Computed values

crystal  space group  system  functional  remark  result  observed
hexagonal MnTe2  P63mc  on the lattice of TiTe2  MS-B86bl  -  N(E) within ~0.2 eV of EF 0.423 states/eV per atom; spin polarization near EF 77.75 %; maximum local spin moment 3.461 μB  unstrained MnTe2 (pyrite, Pa-3): ordered moment 5 μB (for Mn)
EuPt4Ag  F-43m  -  r²SCAN  -  Drude plasma energy ħΩ_p 3.92 eV; root mean square (RMS) electron velocity on the Fermi surface 3.75 ×10⁵ m/s; ρ0 × λ 14.2 ×10⁻¹⁶ Ω m²; spin polarization of the current -23 %  -
cubic HfZrMnCu  F-43m  -  r²SCAN  -  bulk modulus B0 152 GPa  -
Hf (0001) deposited on Ti-terminated Ti2AlC (0001)  -  -  r2SCAN+rVV10  -  work of separation (WoS) 4.28 J/m2; work of adhesion Wad (at most 2γ_metal) 4.28 J/m2; contact angle 12 deg; interfacial separation 2.65 Å  -
tetragonal ordered HgSn0.5Si0.5As2  I-4  at 600 K  r2SCAN+rVV10  -  size of cubic forces relative to harmonic forces in per cent for classical thermal motion 27; four-phonon percentage of the total scattering rate of heat-carrying phonons 45; percentage of κ_lat carried by phonon coherences 29  -
monoclinic NiP2O6  C2/c  -  r2SCAN+U  -  distance to the convex hull 0.0 meV/atom; theoretical density 3.60 g/cc  -
trigonal BaPb2Br6  P-31m  -  r2SCAN+rVV10  -  hole effective mass in the ab plane 2.5 m_0; hole effective mass along c 1.2 m_0  -
orthorhombic Y3NbO7  Cmcm  +2.4% biaxial strain in the (001) plane  evGW0@r2SCAN  -  computed energy band gap 5.03 eV  -
tetragonal K2PtCl4  P4/mmm  -  r2SCAN+rVV10  -  Vzz(K) 0.39 ×10²¹ V/m²; asymmetry parameter of the electric field gradient at K 0.83; K NQCC (absolute value) 0.564 MHz; highest zero-field quadrupole resonance frequency of the K nuclei 0.313 MHz; Vzz(Cl) 19.2 ×10²¹ V/m²; asymmetry parameter of the electric field gradient at Cl 0.09  -
tetragonal NaAgCu2Cl4  I-42m  -  r²SCAN  -  distance to the convex hull 76 meV/atom; cohesive energy (E_coh) 3.03 eV atom⁻¹; theoretical density 3.60 g/cc  -
C15 EuPd2  -  Mössbauer signal from 151Eu nuclei  r²SCAN  -  isomer shift (IS) at the Eu site relative to EuF3 -6.4 mm/s; Eu Mössbauer quadrupole coupling constant e²qQ 0.00 mm/s  -
ε-TiO  -  +4.5% biaxial strain in the (0001) plane  GFN1-xTB (tight binding)  -  N(E) within ~0.2 eV of EF 1.058 states/eV per atom; strain energy 42.49 meV/atom; average in-plane normal stress (+ tensile, − compressive) 12.96 GPa  -
Sr2OTe  P4/nmm  -  r2SCAN+rVV10  -  formation energy from the elements -2.54 eV atom⁻¹  -
Ba2Pt4AgSn3  P-4m2  -  r²SCAN  -  Vzz(Ba) -2.19 ×10²¹ V/m²; Ba NQCC (absolute value) 12.5 MHz; highest zero-field quadrupole resonance frequency of the Ba nuclei 6.30 MHz; Vzz(Ag) 4.41 ×10²¹ V/m²; asymmetry parameter of the electric field gradient at Ag 0.00  -
monoclinic Fe3Ni6Rh  P21/m  -  r²SCAN  -  Fe 3d PDOS per atom integrated over occupied states 6.6; occupied Fe 3d band centre relative to EF -3.33 eV; Ni 3d PDOS per atom integrated over occupied states 8.8; occupied Ni 3d band centre relative to EF -2.43 eV; Rh 4d PDOS per atom integrated over occupied states 8.4; occupied Rh 4d band centre relative to EF -3.30 eV  -
orthorhombic PrCo3P2  Pmmn  -  r²SCAN  -  shortest Co–P bond length 2.15 Å; shortest Pr–P bond length 2.88 Å  -
tetragonal AgCu2MnSe4  I-42m  (101) surface plane, Se-terminated, with Cu beneath  r²SCAN  -  WF 5.79 eV  -
tetragonal NaCuInAlTe4  I-4  -  r2SCAN+rVV10  -  net magnetization 0.00 μ_B/atom  -
Ni3RhIr  P-1  193Ir Mössbauer spectrum  r²SCAN  -  Ir IS vs. Ir metal 0.82 mm/s  -
cubic RbKS  F-43m  -  r²SCAN  -  atomic volume 36.4 A^3/atom  -
cubic HfCo3  Pm-3m  on the lattice of HfIr3  HSE06  doubtful; without LO-TO splitting  highest Γ-point phonon frequency 206 cm^-1  -
orthorhombic RbGdZnTe3  Cmcm  -  r2SCAN+rVV10 shifted to the HSE06 gap  -  computed excess of the optical onset over the energy gap 0.21 eV; E_onset (direct absorption, α = 10/μm) 2.74 eV; α at 589 nm (direct transitions only) 0.00 per μm; ideal solar cell efficiency η (thickness L = 0.5 μm, direct absorption) 14.5 %  -
triclinic FeGe(OH)6  P1  -  r2SCANh  -  atomic volume 7.5 A^3/atom  -
monoclinic C10H11BrClNO3  P21  -  r2SCAN+rVV10  -  Br NQCC (absolute value) 558 MHz; highest zero-field quadrupole resonance frequency of the Br nuclei 280 MHz; Vzz(Cl) 34.2 ×10²¹ V/m²; asymmetry parameter of the electric field gradient at Cl 0.18; Cl NQCC (absolute value) 67.6 MHz; highest zero-field quadrupole resonance frequency of the Cl nuclei 34.0 MHz  -